DFT results

## Fr1 In1 Te2 (P6₃/mmc), in the FrLuTe₂ lattice
r2SCANh results
computed smallest valence-to-conduction band gap at the same k-point: 1.382 eV

## K2 Li2 Sn1 Te4 (Fmm2)
HSE06 results
computed smallest valence-to-conduction band gap at the same k-point: 1.967 eV

## Al1 In2 N4 Sc1 (Pmm2)
DSH results
computed smallest valence-to-conduction band gap at the same k-point: 2.597 eV

## ordered LaP₀.₂As₀.₈ (Immm)
HISS results
computed smallest valence-to-conduction band gap at the same k-point: 0.608 eV

## Ca1 Li1 S3 Y1 (C2/m)
DD-r2SCANH+SOC results
computed smallest valence-to-conduction band gap at the same k-point: 3.277 eV

## Au1 Cl3 Rb4 (Pm3̄m), in the K₄AuCl₃ lattice
AM05 results
computed smallest valence-to-conduction band gap at the same k-point: 3.624 eV

## HfSi2C3 (Pmm2)
HSE03 results
computed smallest valence-to-conduction band gap at the same k-point: 1.723 eV

## Ga1 Sb1 Se4 (P4̄2c), in the GaPSe₄ lattice
TPSSh results
computed smallest valence-to-conduction band gap at the same k-point: 1.936 eV

## hexagonal La2O2S (P-3m1)
HSEsol results
computed smallest valence-to-conduction band gap at the same k-point: 4.404 eV

## titanium dichloride (R3m), 2D sheet, N = 2 layers
rVV10 results
computed smallest valence-to-conduction band gap at the same k-point: 1.045 eV

## wurtzite MgSe (P63mc)
LMBJ results
computed smallest valence-to-conduction band gap at the same k-point: 4.014 eV
experiment: MgSe (zinc blende, F-43m): band gap = 4.05 eV (300 K)

## PbH3Cl (Cmc21), at 1 GPa
HSE06+D3 results
computed smallest valence-to-conduction band gap at the same k-point: 4.844 eV